DFT results

Calculations on SrMgAg2Al2 (P-3m1) with r2SCAN yield an interband contribution to ε2 at 3 eV of 11 and an interband contribution to ε2 at 5 eV of 3.2. Calculations on Y4GeSe2S (P2/m) with r2SCAN yield an interband contribution to ε2 at 3 eV of 6.0 and an interband contribution to ε2 at 5 eV of 6.3. Calculations on Sr2Rh3Ga5 (Ibam) with r2SCAN yield an interband contribution to ε2 at 0.5 eV of 72, an interband contribution to ε2 at 0.75 eV of 48, an interband contribution to ε2 at 1 eV of 37, an interband contribution to ε2 at 1.25 eV of 28, an interband contribution to ε2 at 1.5 eV of 23 and an interband contribution to ε2 at 2 eV of 14. With r2SCAN, we obtain for Hf2NbC2 (C2/c) an interband contribution to ε2 at 0.5 eV of 47, an interband contribution to ε2 at 0.75 eV of 29, an interband contribution to ε2 at 1 eV of 22, an interband contribution to ε2 at 1.25 eV of 18, an interband contribution to ε2 at 1.5 eV of 17 and an interband contribution to ε2 at 2 eV of 14. Calculations on La2ScPt3Al4 (P-4m2) with r2SCAN yield an interband contribution to ε2 at 0.5 eV of 63, an interband contribution to ε2 at 0.75 eV of 50, an interband contribution to ε2 at 1 eV of 37, an interband contribution to ε2 at 1.25 eV of 22, an interband contribution to ε2 at 1.5 eV of 22 and an interband contribution to ε2 at 2 eV of 15. Calculations on Sc4BBr3Cl2 (C2/m) with r2SCAN yield an interband contribution to ε2 at 0.5 eV of 5.3, an interband contribution to ε2 at 0.75 eV of 0.73, an interband contribution to ε2 at 1 eV of 0.62, an interband contribution to ε2 at 1.25 eV of 0.60, an interband contribution to ε2 at 1.5 eV of 2.8 and an interband contribution to ε2 at 2 eV of 6.8. With r2SCAN, we obtain for La2MgPd4Al3 (P-4m2) an interband contribution to ε2 at 3 eV of 5.4 and an interband contribution to ε2 at 5 eV of 5.5. Calculations on NbAgIn2 (P4/mmm) with r2SCAN yield an interband contribution to ε2 at 0.5 eV of 19, an interband contribution to ε2 at 0.75 eV of 16, an interband contribution to ε2 at 1 eV of 9.4, an interband contribution to ε2 at 1.25 eV of 14, an interband contribution to ε2 at 1.5 eV of 17 and an interband contribution to ε2 at 2 eV of 16. With r2SCAN, we obtain for PrMg (Pm-3m) an interband contribution to ε2 at 0.5 eV of 25, an interband contribution to ε2 at 0.75 eV of 29, an interband contribution to ε2 at 1 eV of 29, an interband contribution to ε2 at 1.25 eV of 31, an interband contribution to ε2 at 1.5 eV of 29 and an interband contribution to ε2 at 2 eV of 23. With r2SCAN, we obtain for BaIrSi2 (R-3m) an interband contribution to ε2 at 0.5 eV of 46, an interband contribution to ε2 at 0.75 eV of 33, an interband contribution to ε2 at 1 eV of 30, an interband contribution to ε2 at 1.25 eV of 20, an interband contribution to ε2 at 1.5 eV of 11 and an interband contribution to ε2 at 2 eV of 6.8. Calculations on CaMg2Ga10 (Fmmm) with r2SCAN yield an interband contribution to ε2 at 0.5 eV of 153, an interband contribution to ε2 at 0.75 eV of 96, an interband contribution to ε2 at 1 eV of 61, an interband contribution to ε2 at 1.25 eV of 50, an interband contribution to ε2 at 1.5 eV of 42 and an interband contribution to ε2 at 2 eV of 31. With r2SCAN, we obtain for NiIrZnSn (F-43m) an interband contribution to ε2 at 3 eV of 11 and an interband contribution to ε2 at 5 eV of 9.8. With r2SCAN, we obtain for MgTiPtCu (F-43m) an interband contribution to ε2 at 3 eV of 11 and an interband contribution to ε2 at 5 eV of 7.3. Calculations on Sc2TiB6 (P6/mmm) with r2SCAN yield an interband contribution to ε2 at 0.5 eV of 34, an interband contribution to ε2 at 0.75 eV of 11, an interband contribution to ε2 at 1 eV of 4.7, an interband contribution to ε2 at 1.25 eV of 2.2, an interband contribution to ε2 at 1.5 eV of 2.6 and an interband contribution to ε2 at 2 eV of 13. With r2SCAN, we obtain for Au5Al (C2/m) an interband contribution to ε2 at 3 eV of 8.0 and an interband contribution to ε2 at 5 eV of 4.8. Calculations on LaZnAl3 (I4mm) with r2SCAN yield an interband contribution to ε2 at 3 eV of 20 and an interband contribution to ε2 at 5 eV of 8.0. With r2SCAN, we obtain for La2RuPt3Ga4 (P-4m2) an interband contribution to ε2 at 0.5 eV of 54, an interband contribution to ε2 at 0.75 eV of 43, an interband contribution to ε2 at 1 eV of 39, an interband contribution to ε2 at 1.25 eV of 31, an interband contribution to ε2 at 1.5 eV of 22 and an interband contribution to ε2 at 2 eV of 18. Calculations on Sc6Sb3TeSe2 (C2/m) with r2SCAN yield an interband contribution to ε2 at 0.5 eV of 12, an interband contribution to ε2 at 0.75 eV of 5.1, an interband contribution to ε2 at 1 eV of 5.2, an interband contribution to ε2 at 1.25 eV of 6.8, an interband contribution to ε2 at 1.5 eV of 8.2 and an interband contribution to ε2 at 2 eV of 8.8. With r2SCAN, we obtain for V3Ru5 (Cmmm) an interband contribution to ε2 at 3 eV of 35 and an interband contribution to ε2 at 5 eV of 9.9. Calculations on MgPd4Bi (C2/m) with r2SCAN yield an interband contribution to ε2 at 3 eV of 9.9 and an interband contribution to ε2 at 5 eV of 5.7. With r2SCAN, we obtain for HfTiSn (P6_3/mmc) an interband contribution to ε2 at 3 eV of 12 and an interband contribution to ε2 at 5 eV of 11. With r2SCAN, we obtain for Nb4VW5 (P4/mmm) an interband contribution to ε2 at 0.5 eV of 44, an interband contribution to ε2 at 0.75 eV of 29, an interband contribution to ε2 at 1 eV of 25, an interband contribution to ε2 at 1.25 eV of 25, an interband contribution to ε2 at 1.5 eV of 26 and an interband contribution to ε2 at 2 eV of 20. Calculations on Nb2C (Pnnm) with r2SCAN yield an interband contribution to ε2 at 3 eV of 17 and an interband contribution to ε2 at 5 eV of 12. With r2SCAN, we obtain for SrAgAu4 (F-43m) an interband contribution to ε2 at 0.5 eV of 51, an interband contribution to ε2 at 0.75 eV of 28, an interband contribution to ε2 at 1 eV of 31, an interband contribution to ε2 at 1.25 eV of 38, an interband contribution to ε2 at 1.5 eV of 29 and an interband contribution to ε2 at 2 eV of 10. With r2SCAN, we obtain for SrRh3Si2 (P6/mmm) an interband contribution to ε2 at 0.5 eV of 20, an interband contribution to ε2 at 0.75 eV of 11, an interband contribution to ε2 at 1 eV of 15, an interband contribution to ε2 at 1.25 eV of 26, an interband contribution to ε2 at 1.5 eV of 20 and an interband contribution to ε2 at 2 eV of 14. Calculations on Mg3Pt4Cu (P4/mmm) with r2SCAN yield an interband contribution to ε2 at 3 eV of 11 and an interband contribution to ε2 at 5 eV of 6.3. With r2SCAN+rVV10, we obtain for MgSb3 (Pmm2) an interband contribution to ε2 at 0.5 eV of 31, an interband contribution to ε2 at 0.75 eV of 51, an interband contribution to ε2 at 1 eV of 40, an interband contribution to ε2 at 1.25 eV of 28, an interband contribution to ε2 at 1.5 eV of 22 and an interband contribution to ε2 at 2 eV of 24. With r2SCAN, we obtain for Ti6CN (P-31c) an interband contribution to ε2 at 3 eV of 12 and an interband contribution to ε2 at 5 eV of 7.9. With r2SCAN, we obtain for BaCu3Zn2 (Cmcm) an interband contribution to ε2 at 0.5 eV of 78, an interband contribution to ε2 at 0.75 eV of 68, an interband contribution to ε2 at 1 eV of 44, an interband contribution to ε2 at 1.25 eV of 36, an interband contribution to ε2 at 1.5 eV of 28 and an interband contribution to ε2 at 2 eV of 15. With r2SCAN, we obtain for MoPd (Pmma) an interband contribution to ε2 at 0.5 eV of 56, an interband contribution to ε2 at 0.75 eV of 50, an interband contribution to ε2 at 1 eV of 53, an interband contribution to ε2 at 1.25 eV of 48, an interband contribution to ε2 at 1.5 eV of 42 and an interband contribution to ε2 at 2 eV of 32. With r2SCAN, we obtain for NbV3Ga2C2 (P3m1) an interband contribution to ε2 at 3 eV of 18 and an interband contribution to ε2 at 5 eV of 15. Calculations on ScRu2B3 (Cmcm) with r2SCAN yield an interband contribution to ε2 at 3 eV of 24 and an interband contribution to ε2 at 5 eV of 10.